Computed values

Formula; Symmetry; Case; Theory; Remark; Result
TaVO₄; P2/c; Ta–V exchange defect, charge: 0; r2SCAN+U; -; energy to exchange two nearby atoms 0.67 eV
Ba₂ZnGeO; P2₁/m; temperature: 300 K; r2SCAN+rVV10; -; "median free path (heat carriers) 23 nm; median speed (heat carriers) 2.0 km/s; median lifetime (heat carriers) 9.5 ps"
Rb₄Hg₃F₁₀; I4/mmm; -; DFT-r2SCAN; -; "elastic constant (C11) 83.9 GPa; elastic constant (C12) 28.0 GPa; elastic constant (C13) 32.4 GPa; elastic constant (C33) 76.7 GPa; elastic constant (C44) 8.4 GPa; elastic constant (C66) 8.8 GPa"
Hf2CrN3; Immm; -0.75% biaxial strain in the (001) plane; DFT-PBEsol; -; lowest optical phonon at the zone centre (negative if imaginary) 136.0 cm⁻¹
Ca₂Ag₂Ga; Immm; -; DFT-r2SCAN; -; "daylight through a 10 nm film 40 %; width of hyperbolic range 0.00 eV; mean interband ε2 from 800 to 2500 nm 42"
K₂VMnF₆; Fm3̄m; -; DFT-HSE06; -; largest spin moment on one atom 4.448 μB
C₇H₆AgI₂NS; P2₁/c; -; r2SCAN+rVV10; -; "field gradient Vzz (Ag) -4.22 ×10²¹ V/m²; field gradient's asymmetry (Ag) 0.87; field gradient Vzz (N) -3.12 ×10²¹ V/m²; field gradient's asymmetry (N) 0.70; quadrupole coupling size (N) 1.54 MHz; highest NQR line (N) 1.42 MHz"
Pd₂In₃; P3̄m1; -; DFT-r2SCAN; -; "density 9.27 g/cm³; energy above competing phases -38 meV/atom; cohesive energy 3.63 eV/atom; states at Fermi level 0.27 per eV per atom"
Sr₄IrBi; C2/c; -; DFT-r2SCAN; -; net spin moment (with spin-orbit coupling) 0.25 μB per formula unit
Na₃EuF₇; Cm; -; DFT-r2SCAN; -; calculated band gap 0.36 eV
monolayer WSSe (Se side down)/Ru (0001) interface; -; -; r2SCAN+rVV10; -; "unrelaxed work of separation 1.19 J/m²; spacing 2.48 Å; work function of the contact 5.16 eV; change of vacuum level on adding the sheet -0.203 eV"
Ti₅S₈; C2/m; (001) surface, terminated by 2 S, with 3 Ti beneath and, on the other side, terminated by 2 S, with 2 Ti beneath; DFT-r2SCAN; -; "mean surface energy 0.72 J/m²; mean tensile surface stress averaged over directions 0.5 N/m"
Y2Ni4CuP3; P-4m2; -; DFT-r2SCAN; -; "absorption of a small sphere in water (400 to 700 nm) 19 μm²/μm³; absorption of a small sphere in water (700 to 1350 nm) 6.9 μm²/μm³"
Sc₂OSe₂; C2/m; -; HSE06 + SOC; -; undoped conductivity over relaxation time (900 K) 4.2e-05 ×10¹⁸ per Ω m s
PdGa on a Ge (100) substrate; -; -; DFT-r2SCAN; -; interface energy 0.86 J/m²
Ibam Ba2ZnBi2(010) on Fm-3m TbN(100); -; -; r2SCAN+rVV10; -; "work of separation 0.62 J/m²; shortest distance across 3.06 Å; interface dipole -0.09 eV"
ScGaSn; Cmcm; -; DFT-r2SCAN; -; "interband ε2 (3 eV) 16; interband ε2 (5 eV) 9.1"
Ba₂HoPaO₆; Fm3̄m; -; r2SCAN shifted to the HSE06 gap; 4f levels left out; "refractive index at long wavelengths 1.92; electronic permittivity 3.70; refractive index at 589 nm 1.95; Abbe number 46; onset of direct absorption at 1 per μm 6.18 eV; calculated onset above band gap 0.68 eV"
TaPt9Ga2; P4/mmm; -; DFT-r2SCAN; -; "shear modulus 86.5 GPa; Young's modulus 232 GPa; Poisson ratio 0.34; density 18.9 g/cm³; hydrostatic bulk modulus 245 GPa; universal anisotropy index 0.19"
Nb₃B₂; P4/mbm; Cd-on-Nb substitution (Cd_Nb) (12-fold site), sublattice concentration 1/18; DFT-r2SCAN; -; "lattice constant a 6.211 Å; lattice constant c 3.303 Å; mean distance from the doped site to its 12 nearest neighbours 2.768 Å; change in volume per atom 0.413 %"
MgHgS₂; Pna2₁; temperature: 300 K; DFT-r2SCAN; -; "frequency below which heat is carried in 100 nm grains (50%) 44 cm-1; frequency below which heat is carried in 100 nm grains (90%) 257 cm-1"
MnB₁₂H₁₂; C2/m; -; r2SCAN+rVV10; -; mean electron mass 5.20 m_e
Li2CrOsO6; P21/c; -; DFT-HSE06; -; calculated band gap 0.90 eV
Ti₃P; I4̄; -; DFT-r2SCAN; -; "interband ε2 (0.5 eV) 81; interband ε2 (0.75 eV) 54; interband ε2 (1 eV) 39; interband ε2 (1.25 eV) 36; interband ε2 (1.5 eV) 30; interband ε2 (2 eV) 21"
Ni₂CuZn; P4/mmm; -; DFT-r2SCAN; -; "field gradient Vzz (Ni) -1.91 ×10²¹ V/m²; field gradient's asymmetry (Ni) 0.53; quadrupole coupling size (Ni) 7.47 MHz; highest NQR line (Ni) 3.91 MHz; field gradient Vzz (Cu) -2.09 ×10²¹ V/m²; field gradient's asymmetry (Cu) 0.00"
CaCu₂GaF₈; C2/m; -; DFT-r2SCAN; -; elastic constant (C46) 5.7 GPa
Co₆AgIrAl₈; Pm3̄m; -; PET-OMat-S (machine-learned potential); -; "shear modulus (Hill average) 66.37 GPa; Young's modulus (Hill average) 175.3 GPa; highest zone-centre vibration of the computed cell 431.7 cm⁻¹; energy of mixing from Co3AgAl4 and Co3IrAl4 in the Im-3m structure 3.463 meV/atom; Poisson's ratio (Hill average) 0.321"
Nb₆RhAl; Pm3̄; -; DFT-r2SCAN; -; "states at the Fermi level per eV per atom of its element (Nb 4d) 1.03; states at the Fermi level per eV per atom of its element (Rh 4d) 0.47; states at the Fermi level per eV per atom of its element (Al 3p) 0.19"
CrUI6; C2/m; -; r2SCAN+U+rVV10; -; energy of formation -0.87 eV/atom
Fe₂Co₃; I4/mmm; -; DFT-r2SCAN; -; energy of the cheapest swap of two unlike atoms 0.42 eV
Ca₂InBi₅; Cmmm; -; r2SCAN+rVV10; -; "interband ε2 (0.5 eV) 125; interband ε2 (0.75 eV) 84; interband ε2 (1 eV) 52; interband ε2 (1.25 eV) 35; interband ε2 (1.5 eV) 28; interband ε2 (2 eV) 15"
KFeSSe; P2; neutral K-site vacancy (V_K) (site 1 of 2), 48-atom host supercell; r2SCAN+rVV10; doubtful; "net spin moment of the cell 0.085 μB; largest spin moment on one atom 3.335 μB"